Calculated properties

| Formula | Space group | Case | Theory | Remark | Result |
|---|---|---|---|---|---|
| YBe3P3 | R-3 | - | DFT (r2SCAN) | - | hole effective mass mh* in the (001) plane 0.29 mₑ; c-axis hole effective mass 0.54 mₑ |
| Ti₂ZnSn | P4/mmm | Sb incorporated on the Sn sublattice, 1 in 8 | DFT (r2SCAN) | - | a 4.054 Å; cell parameter along the c axis 4.147 Å; average distance from the dopant site to its 12 nearest neighbors 2.896 Å; lattice volume change on a per-atom basis 0.000 % |
| ordered BaZn₃.₅Cd₀.₅ | P4̄m2 | - | PET-OMat-S (machine-learned potential) | doubtful: it relaxed to a cell whose proportions differ from the given one's by over 8% | enthalpy of formation -0.20 eV per atom |
| ordered Cd₀.₂Zn₀.₈O | I4/mmm | on the lattice of MgZn4O5 | hybrid DFT (HSE06) | - | calculated Eg (direct) 3.949 eV |
| Ni8As2P | C2/m | - | DFT (r2SCAN) | - | avg. Bader vol. (Ni) 10.5 Å³; avg. Bader vol. (As) 14.2 Å³; avg. Bader vol. (P) 12.3 Å³ |
| Ba₂Zn₅Si | Cmcm | - | DFT (r2SCAN) | - | Ba 5p PDOS per atom integrated over occupied states 6.0; barium 5p band centre (filled states only, Fermi level at zero) -13.43 eV; Zn 3d PDOS per atom integrated over occupied states 10; zinc 3d band centre (filled states only, Fermi level at zero) -7.34 eV; Si 3p PDOS per atom integrated over occupied states 4.1; silicon 3p band centre (filled states only, Fermi level at zero) -1.73 eV |
| tungsten(VI) oxytetrabromide | I4 | O on the Br site | r2SCAN+rVV10 with HSE06 band edges | - | emission linewidth at room temperature for hole capture by the -1 charge state 0.32 eV |
| tetragonal rutile stannic oxide | - | B incorporated on the Sn sublattice | DD-RSH-CAM | - | (+3/+2) triple donor level above the valence band 1.58 eV; (+3/+2) triple donor level below the conduction band 2.57 eV; (+2/0) transition level above the valence band 2.09 eV; (+2/0) transition level below the conduction band 2.06 eV; acceptor ionization energy (0/-1) 2.75 eV; (0/-1) acceptor level below the conduction band 1.40 eV |
| Ag₂MnFe₂(PO₄)₃ | C2/c | - | r2SCAN+U | - | enthalpy of formation -2.02 eV per atom |
| ZrGe₂O₆ | P3̄1m | - | DFT (r2SCAN) | - | frequency of the most intense IR-active phonon 469 cm-1; band strength A of the most intense IR absorption 3122 km/mol; sum of IR intensities 9814 km/mol; highest LO frequency of the IR-active modes 776 cm-1 |
| AgP4N7 | Pmn21 | - | DFT (r2SCAN) | - | elastic constant C11 242 GPa; elastic constant C12 54.1 GPa; elastic constant C13 39.1 GPa; elastic constant C22 239 GPa; elastic constant C23 29.3 GPa; elastic constant C33 292 GPa |
| Si₃N₄ glass | - | Ag at an interstitial site, mean over sites | hybrid DFT (HSE06) | this method missed its lab check in oxides; a learned potential made the glass; only 3 of 6 sites gave a value | vertical CTL (+2 → +1) vs. VBM 0.78 eV; vertical charge transition level below the CBM, charge +2 to +1 3.49 eV; vertical CTL (-1 → 0) vs. VBM 1.56 eV; vertical charge transition level below the CBM, charge -1 to 0 2.81 eV |